Computed values

With r2SCAN, against HSE06's band edges, we obtain for a substitutional Sc impurity at the Sn site (ScSn) in orthorhombic dicalcium stannate (Ca₂SnO₄) in Pbam an acceptor energy level EA measured from the top of the valence band of 1.30 eV and a trap depth of the deepest defect level, relative to the nearest band edge of 1.30 eV.
Calculations on Hg on Al's site in AlN in Fm-3m with r2SCAN, against HSE06's band edges yield an acceptor energy level EA measured from the top of the valence band of 1.50 eV and a trap depth of the deepest defect level, relative to the nearest band edge of 1.50 eV.
Calculations on a substitutional Sn impurity at the Nb site (SnNb) in rhombohedral ordered LiTa₀.₁₂₅Nb₀.₈₇₅O₃ in R3 with r2SCAN, against HSE06's band edges yield an acceptor energy level EA measured from the top of the valence band of 1.19 eV, a trap depth of the deepest defect level, relative to the nearest band edge of 1.19 eV, a defect emission peak energy of 2.55 eV and a classical capture barrier of 1.26 eV.
With a hydrogen-like model (on r2SCAN's band mass), we obtain for a Cu vacancy (VCu) in trigonal yttrium copper scandium selenide YCu₂ScSe₄ in P3m1 (remark: a hydrogen-like estimate) an acceptor energy level EA measured from the top of the valence band of 0.02 eV and a trap depth of the deepest defect level, relative to the nearest band edge of 0.02 eV.